When MgZn3SeTe3 (No. 160) is calculated with PBEsol, the volume of the unit cell (hexagonal axes) is 661.8 Å³ and the number of atoms in the cell is 24. When CdZnTe2 (No. 156) is calculated with SevenNet-l3i5 (machine-learned potential), the volume of the unit cell is 132.1 Å³ and the number of formula units Z is 1. We ran LDA on CdZnO2 (No. 160) and found that its volume of the unit cell (hexagonal axes) is 161.0 Å³ and its number of formula units Z is 3. When barium hydroxide bromide (No. 186) is calculated with r2SCAN, the volume of the unit cell is 190.5 Å³, the number of atoms in the cell is 8 and the volume per atom is 23.81 Å³.